Computed values

## orthorhombic YF3 (010) on a body-centered cubic W (110) substrate
r2SCAN+rVV10 results
remark: this method missed its lab check
static relative permittivity of the film normal to the interface: 8.96